First-principles data

r²SCAN+rVV10 run on Sr2ZnAs2 in Ibam finished: net moment per formula unit = 0.00 μB
rev-vdW-DF2 run on SrIrN in P4/mmm finished: net moment per formula unit = 0.00 μB
r²SCAN run on GeClF3 in R3m finished: net moment per formula unit = 0.00 μB
r²SCAN run on magnesium silicon arsenide (MgSiAs2) in Pna21 finished: net moment per formula unit = 0.00 μB
r²SCAN run on In2Ta3Cl9 in C2/m finished: net moment per formula unit = 0.00 μB
HSE06+D3 run on HgZnSeS in R3m finished: net moment per formula unit = 0.00 μB
r²SCAN+rVV10 run on Ga2V4O9 in P-3c1 finished: net moment per formula unit = 0.00 μB
GGA-PBEsol run on ScZr2Pd2 in I4/mmm finished: net moment per formula unit = 0.00 μB
r²SCAN+rVV10 run on La2LuO4I in P4/mmm finished: net moment per formula unit = 0.00 μB
r²SCAN run on MnIrCoPb in F-43m (remark: another spin order may be lower) finished: net moment per formula unit = 5.28 μB
r²SCAN run on Nd8TaO4(AsO4)7 in P1 (remark: 4f moments left out) finished: net moment per formula unit = 0.00 μB
r²SCAN run on Ti5Fe4Ir in P4/mmm (remark: doubtful) finished: net moment per formula unit = 1.65 μB
GGA-PBEsol run on V2FeCu5 in P-4m2 (remark: another spin order may be lower) finished: net moment per formula unit = 0.75 μB
r²SCAN+rVV10 run on Th2Pd2S in I4/mmm finished: net moment per formula unit = 0.00 μB
r²SCAN+rVV10 run on Ba3O2Te in Immm finished: net moment per formula unit = 0.00 μB
r²SCAN+U run on RaFe2AmO5 in P4/nmm finished: net moment per formula unit = 1.00 μB
GGA-PBEsol run on PdCo2Ni in P21/m (remark: another spin order may be lower) finished: net moment per formula unit = 4.36 μB
r²SCAN run on Mg2MnVN4 in Pmn21 finished: net moment per formula unit = 0.00 μB
r²SCAN run on LaCu2O4 in Cmmm (remark: the magnetic order is undecided) finished: net moment per formula unit = 0.00 μB
r²SCAN+U run on MnTiO4 in I41md finished: net moment per formula unit = 0.00 μB
r²SCAN run on BaSn(AsO4)2 in C2/m finished: net moment per formula unit = 0.00 μB
r²SCAN run on Cs8Cd7In8WF48 in Cm (remark: the magnetic order is undecided) finished: net moment per formula unit = 3.03 μB
r²SCAN run on B2SbP in I-42d finished: net moment per formula unit = 0.00 μB
r²SCAN run on BaBi2O4 in P1 finished: net moment per formula unit = 0.00 μB
r²SCAN run on L12 Fe3Pt finished: net moment per formula unit = 9.4 μB
PBE+U run on NiO in Fm-3m finished: net moment per formula unit = 0.00 μB
r²SCANh run on olivine lithium cobalt phosphate finished: net moment per formula unit = 0.00 μB
r²SCAN run on Ni3Ga2Si in P6/mmm finished: net moment per formula unit = 0.00 μB
r²SCAN run on Fe3Pt13 in Amm2 finished: net moment per formula unit = 15.15 μB
r²SCAN+rVV10 run on Ga3Te2 in R-3m finished: net moment per formula unit = 0.00 μB
r²SCAN+U run on Na8Cr7WO16 in P2/m finished: net moment per formula unit = 0.00 μB
rSCAN run on Ba2SnVO6 in P4/mmm (remark: another spin order may be lower) finished: net moment per formula unit = 1.0 μB